At the r²SCAN level, Co₄GeSi₃ in R3 shows a net magnetic moment of 0.00 μB/formula unit.

At the HSE06+D3 level, monazite-type SrSeO₄ shows a net magnetic moment of 0.00 μB/formula unit.